Li3CePa2Se6 (space group C2/m) was studied in DFT (r2SCAN), where its volume of the conventional unit cell equals 580.8 Å³ and its number of atoms in the cell equals 24.
LiAlTe2 (space group I-42d) was studied in r²SCAN+rVV10, where its unit cell volume equals 474.4 Å³, its number of formula units Z equals 4 and its volume per atom equals 29.65 Å³.
MgIrCuZn (space group Pmmm) was studied in DFT (r2SCAN), where its cell volume equals 55.04 Å³ and its number of atoms in the cell equals 4.
NaNiRuF6 (space group C2/m) was studied in r²SCAN+U, where its volume of the unit cell equals 564.8 Å³ and its number of atoms in the cell equals 36.